First-principles data

The (110) surface of LaCu3Ru4O12 in Im-3 (ending in half a plane of O over 2 O and O and, on the other side, ending in half a plane of O over O) was studied in r2SCAN meta-GGA, where its average surface energy of the two slab faces equals 1.54 J/m^2 and its isotropic part of the mean tensile surface stress equals 1.6 N/m.

Within DFT-LDA, In₃AlZnCdO₈ in R3m, No. 160 is found to have a cell volume per atom of 12.2 A^3/atom.

Within r2SCAN meta-GGA, RuAgO₃ in R3̄c, No. 167 is found to have a calculated derivative of the smallest direct gap with respect to ln V of 1.65 eV, a fractional change in magnetic moment per fractional change in volume of 0.28 and a K of 106 GPa.

Within r2SCAN meta-GGA, Au₂PtRhBa₈ in P2/m, No. 10 is found to have a V_zz at the Rh nucleus of -2.83 ×10²¹ V/m² and an electric field gradient asymmetry η at the rhodium nucleus of 0.21.

Within r2SCAN meta-GGA, CsSr2AtO6 in R3 is found to have a splitting of the top two valence bands of 0.03 eV.

Ca3In3Ga8 in Immm was studied in r2SCAN meta-GGA, where its spectral width of the indefinite-permittivity range equals 0.00 eV and its mean imaginary dielectric constant ε₂ due to interband transitions at wavelengths of 800 to 2500 nm equals 45.

Rb3NbTe2Se2 in Fmm2 was studied in r2SCAN+rVV10, where its electron effective mass m_n* (density of states) equals 1.1 m0, its conduction band effective density of states N_c at 300 K equals 3e+19 cm⁻³, its ΔE to next CB equals 0.11 eV, its valence-band hole effective mass equals 1.1 m0, its hole density-of-states effective mass equals 1.2 m0 and its effective DOS N_v (T = 300 K) equals 3.3e+19 cm⁻³.

Within HSE06 hybrid DFT, As2Se3 in P-3m1 is found to have a high-frequency relative permittivity of 22.8, an optical refractive index of 4.77, a linear birefringence of 1.988, a normal-incidence reflectivity from ε_∞ of 0.427 and an electronic polarizability volume of 24.5 Å³ per formula unit. As measured, As2Se3 (amorphous) has a refractive index of 2.9 (at 1060 nm, 298 K). As measured, As2Se3 (phase not stated) has an electronic permittivity of 10.5 (along a, 300 K).